First-principles data

When CaCu2SiS4 [I-42m, #121] is calculated with GW (G₀W₀@HSE06) (remark: doubtful: the k-mesh, or the interpolation on it, may be too coarse), the calculated direct gap E_g,dir is 3.187 eV.
We ran r²SCAN on PdSbSe [P213, #198] and found that its B_0 is 91 GPa.
When intermetallic Sc4PdPt5 [C2/m, #12] is calculated with r²SCAN, the electronic DOS at the Fermi energy is 0.52 per eV per atom.
We ran r²SCAN on intermetallic Ba6AuIn [R-3, #148] and found that its average volume per atom is 57.9 Å³/atom.
When Ba2Y3Sn4 [P21/c] is calculated with r²SCAN, the Ba 5d partial density of states at the Fermi level per eV per Ba atom is 0.17, the Y 4d partial density of states at the Fermi level per eV per Y atom is 0.34, the Sn 5s partial density of states at the Fermi level per eV per Sn atom is 0.007 and the Sn 5p partial density of states at the Fermi level per eV per Sn atom is 0.10.
We ran r²SCAN on intermetallic La3Pd4Al4 [I-43m, #217] and found that its unscreened intraband plasma energy is 2.61 eV, its first (lowest) plasmon energy is 11.27 eV, its plasmonic figure of merit −ε′/ε″ at 633 nm is 0.24, its α_s (opaque sample) is 43 %, its visible light transmission (VLT) through a 10 nm film is 30 % and its absorptive part ε_2 of the interband dielectric function averaged from 800 to 2500 nm is 38.
When orthorhombic ZnSiN2 (temperature: 300, grain: 20, mass of: Zn, mass: 28.1) is calculated with Boltzmann equation in r²SCAN, with Zn's mass set to 28.1, the mean LTC at 300 K and 20 nm grain size from BTE calculations with the r2SCAN meta-GGA after changing one element's atomic mass is 8.73 W/(m·K).
When CsRb2Sb2Br9 [P-3m1, #164] is calculated with r²SCAN+rVV10, the calculated min. direct gap (incl. SOC) is 1.87 eV.
We ran HSE06 with spin-orbit coupling on Hg3O(NO3)N [P3m1, #156] and found that its E_g^dir − E_g (HSE06+SOC) is 0.47 eV, its valley splitting at the valence band maximum (HSE06) is 7 meV and its relative weight of the Rashba component in the HSE06 conduction-band-edge spin texture is 100 %.
When the (241) Cs4Na2Li2Cu2Ga2Se5S3 surface [C2, #5] is calculated with r²SCAN (remark: may be polar), the surface energy γ is 0.31 J/m2.
We ran r²SCAN+D3(BJ) on ordered ZrS0.2Se1.8 [P3m1, #156] and found that its effective mass of electrons is 0.52 mₑ.
We ran r²SCAN on intermetallic Ca2LaAu3 [Cmmm, #65] and found that its Ca 3d partial density of states at the Fermi level per eV per Ca atom is 0.44, its La 5d partial density of states at the Fermi level per eV per La atom is 0.97, its La 4f partial density of states at the Fermi level per eV per La atom is 0.13 and its Au 5d partial density of states at the Fermi level per eV per Au atom is 0.064.
When a Ca vacancy in Ca3Ge2As4 [P21/c, #14] (site 4e at 0.26 0.06 0.51, in the growth that favours it most) is calculated with r²SCAN with HSE06 band edges (remark: further charges may be stable), the formation energy at the VBM for charge state -2 is 2.76 eV.
When holes in the valence band of ZnPo [F-43m, #216] is calculated with r²SCAN with spin–orbit coupling (remark: The undoped crystal's own electrons and holes change the coefficient by 10 μV/K or more up to 10¹⁹ per cm³ at 300 K, up to 10¹⁹ at 600 K and up to 10²⁰ at 900 K, and the second set's often at heavier doping and lower temperature too. Those values, of which some even have their sign reversed, hang on the gap, and on giving electrons and holes the same relaxation time. r2SCAN can close a real gap. HSE06 gives these bands no gap), the peak thermoelectric power factor per relaxation time at 300 K is 3.7 ×10¹⁰ W/(m K² s), the peak thermoelectric power factor per relaxation time at 600 K is 10 ×10¹⁰ W/(m K² s) and the peak thermoelectric power factor per relaxation time at 900 K is 19 ×10¹⁰ W/(m K² s).
When a neutral Sb-on-Al antisite (site 4 of 6) in GaAl6As6Sb [R3m] (42-atom cell, from the pure elements) is calculated with r²SCAN, the E_form is 2.93 eV.
When Ag3ReBr2F6 [C2/m] is calculated with r²SCAN shifted to the HSE06 gap, the principal refractive index at 589 nm (axis inclined 34° to c) is 1.90, the refractive index at 589 nm in a direction 35° from the a axis is 2.16 and the refractive index along the b axis at 589 nm is 2.34.